intermetallic NbRh₄Pt₄ in I4/mmm, No. 139 | r²SCAN | absorption cross section per unit volume of a small sphere in water from 400 to 700 nm 7.8 μm²/μm³ | absorption cross section per unit volume of a small sphere in water from 700 to 1350 nm 2.8 μm²/μm³
La2YP3 in P-3m1 | r2SCAN+rVV10 | absorption cross section per unit volume of a small sphere in water from 400 to 700 nm 11 μm²/μm³ | absorption cross section per unit volume of a small sphere in water from 700 to 1350 nm 4.6 μm²/μm³
intermetallic Ca₄Au₃Sn in R-3m, No. 166 | r²SCAN | absorption cross section per unit volume of a small sphere in water from 400 to 700 nm 39 μm²/μm³ | absorption cross section per unit volume of a small sphere in water from 700 to 1350 nm 3.4 μm²/μm³
intermetallic PdCu₃Zn in C2/m, No. 12 | r²SCAN | absorption cross section per unit volume of a small sphere in water from 400 to 700 nm 26 μm²/μm³ | absorption cross section per unit volume of a small sphere in water from 700 to 1350 nm 2.8 μm²/μm³
gold rhodium telluride (AuRhTe₂) in R-3m, No. 166 | r2SCAN+rVV10 | absorption cross section per unit volume of a small sphere in water from 400 to 700 nm 12 μm²/μm³ | absorption cross section per unit volume of a small sphere in water from 700 to 1350 nm 2.3 μm²/μm³
Hf6PdGe2 in P-62m | r²SCAN | absorption cross section per unit volume of a small sphere in water from 400 to 700 nm 14 μm²/μm³ | absorption cross section per unit volume of a small sphere in water from 700 to 1350 nm 4.9 μm²/μm³
intermetallic Nb₁₂RuAu₃ in Pmmm, No. 47 | r²SCAN | absorption cross section per unit volume of a small sphere in water from 400 to 700 nm 10 μm²/μm³ | absorption cross section per unit volume of a small sphere in water from 700 to 1350 nm 3.0 μm²/μm³
intermetallic NiRh₃ in I4/mmm, No. 139 | r²SCAN | absorption cross section per unit volume of a small sphere in water from 400 to 700 nm 7.3 μm²/μm³ | absorption cross section per unit volume of a small sphere in water from 700 to 1350 nm 1.7 μm²/μm³
Ta2VCo9 in P4/mmm | r²SCAN | absorption cross section per unit volume of a small sphere in water from 400 to 700 nm 6.7 μm²/μm³ | absorption cross section per unit volume of a small sphere in water from 700 to 1350 nm 2.2 μm²/μm³
Sn2SbSe3 in Immm | r2SCAN+rVV10 | absorption cross section per unit volume of a small sphere in water from 400 to 700 nm 9.8 μm²/μm³ | absorption cross section per unit volume of a small sphere in water from 700 to 1350 nm 3.6 μm²/μm³
titanium platinum phosphide (TiPtP) in P-62m, No. 189 | r²SCAN | absorption cross section per unit volume of a small sphere in water from 400 to 700 nm 13 μm²/μm³ | absorption cross section per unit volume of a small sphere in water from 700 to 1350 nm 4.7 μm²/μm³
intermetallic Sr₅Ag₄Zn in P4/mmm, No. 123 | r²SCAN | absorption cross section per unit volume of a small sphere in water from 400 to 700 nm 34 μm²/μm³ | absorption cross section per unit volume of a small sphere in water from 700 to 1350 nm 13 μm²/μm³
intermetallic Ag₆Ga in R-3, No. 148 | r²SCAN | absorption cross section per unit volume of a small sphere in water from 400 to 700 nm 27 μm²/μm³ | absorption cross section per unit volume of a small sphere in water from 700 to 1350 nm 1.3 μm²/μm³
intermetallic Pd₅In in Cmmm, No. 65 | r²SCAN | absorption cross section per unit volume of a small sphere in water from 400 to 700 nm 19 μm²/μm³ | absorption cross section per unit volume of a small sphere in water from 700 to 1350 nm 3.9 μm²/μm³
intermetallic Zr₅In in P-62m, No. 189 | r²SCAN | absorption cross section per unit volume of a small sphere in water from 400 to 700 nm 14 μm²/μm³ | absorption cross section per unit volume of a small sphere in water from 700 to 1350 nm 3.6 μm²/μm³
Ba₆ON₂F₃ in C2/m, No. 12 | r²SCAN | absorption cross section per unit volume of a small sphere in water from 400 to 700 nm 6.0 μm²/μm³ | absorption cross section per unit volume of a small sphere in water from 700 to 1350 nm 18 μm²/μm³
titanium niobium phosphide (TiNb₂P) in Cmcm, No. 63 | r²SCAN | absorption cross section per unit volume of a small sphere in water from 400 to 700 nm 11 μm²/μm³ | absorption cross section per unit volume of a small sphere in water from 700 to 1350 nm 4.1 μm²/μm³
uranium boride (UB₂) in P6/mmm, No. 191 | r²SCAN | absorption cross section per unit volume of a small sphere in water from 400 to 700 nm 12 μm²/μm³ | absorption cross section per unit volume of a small sphere in water from 700 to 1350 nm 3.7 μm²/μm³
ZrNb2Al4 in I4/mmm | r²SCAN | absorption cross section per unit volume of a small sphere in water from 400 to 700 nm 14 μm²/μm³ | absorption cross section per unit volume of a small sphere in water from 700 to 1350 nm 4.9 μm²/μm³
lanthanum platinum silicide (LaPt₅Si₃) in Cmcm, No. 63 | r²SCAN | absorption cross section per unit volume of a small sphere in water from 400 to 700 nm 15 μm²/μm³ | absorption cross section per unit volume of a small sphere in water from 700 to 1350 nm 5.7 μm²/μm³
lanthanum palladium telluride (La₂PdTe) in Cmcm, No. 63 | r2SCAN+rVV10 | absorption cross section per unit volume of a small sphere in water from 400 to 700 nm 18 μm²/μm³ | absorption cross section per unit volume of a small sphere in water from 700 to 1350 nm 12 μm²/μm³
magnesium iridium boride (Mg₂Ir₂B) in Cmmm, No. 65 | r²SCAN | absorption cross section per unit volume of a small sphere in water from 400 to 700 nm 19 μm²/μm³ | absorption cross section per unit volume of a small sphere in water from 700 to 1350 nm 7.9 μm²/μm³
intermetallic HfCoIn in Cmcm, No. 63 | r²SCAN | absorption cross section per unit volume of a small sphere in water from 400 to 700 nm 13 μm²/μm³ | absorption cross section per unit volume of a small sphere in water from 700 to 1350 nm 5.3 μm²/μm³
zirconium niobium phosphide (ZrNbP) in Pnma, No. 62 | r²SCAN | absorption cross section per unit volume of a small sphere in water from 400 to 700 nm 13 μm²/μm³ | absorption cross section per unit volume of a small sphere in water from 700 to 1350 nm 4.6 μm²/μm³
ordered In₃.₇₅Ga₀.₂₅Bi in P4/mmm, No. 123 | r2SCAN+rVV10 | absorption cross section per unit volume of a small sphere in water from 400 to 700 nm 6.0 μm²/μm³ | absorption cross section per unit volume of a small sphere in water from 700 to 1350 nm 1.4 μm²/μm³
intermetallic Zr₂IrPt in Amm2, No. 38 | r²SCAN | absorption cross section per unit volume of a small sphere in water from 400 to 700 nm 12 μm²/μm³ | absorption cross section per unit volume of a small sphere in water from 700 to 1350 nm 5.6 μm²/μm³
intermetallic Ca₂PtGa₆ in P-3m1, No. 164 | r²SCAN | absorption cross section per unit volume of a small sphere in water from 400 to 700 nm 15 μm²/μm³ | absorption cross section per unit volume of a small sphere in water from 700 to 1350 nm 3.5 μm²/μm³
BaAg7Zn5 in Imm2 | r²SCAN | absorption cross section per unit volume of a small sphere in water from 400 to 700 nm 21 μm²/μm³ | absorption cross section per unit volume of a small sphere in water from 700 to 1350 nm 2.6 μm²/μm³
intermetallic Ag₃ZnGa₆ in P-3m1, No. 164 | r²SCAN | absorption cross section per unit volume of a small sphere in water from 400 to 700 nm 5.2 μm²/μm³ | absorption cross section per unit volume of a small sphere in water from 700 to 1350 nm 1.9 μm²/μm³
calcium zirconium tantalum nitride (Ca₃ZrTa₃N₈) in R-3m, No. 166 | r²SCAN | absorption cross section per unit volume of a small sphere in water from 400 to 700 nm 4.2 μm²/μm³ | absorption cross section per unit volume of a small sphere in water from 700 to 1350 nm 13 μm²/μm³
intermetallic Y₅Ir₂Ag₂ in Cmce, No. 64 | r²SCAN | absorption cross section per unit volume of a small sphere in water from 400 to 700 nm 20 μm²/μm³ | absorption cross section per unit volume of a small sphere in water from 700 to 1350 nm 5.4 μm²/μm³
Sc3HfRu4 in R-3m | r²SCAN | absorption cross section per unit volume of a small sphere in water from 400 to 700 nm 12 μm²/μm³ | absorption cross section per unit volume of a small sphere in water from 700 to 1350 nm 11 μm²/μm³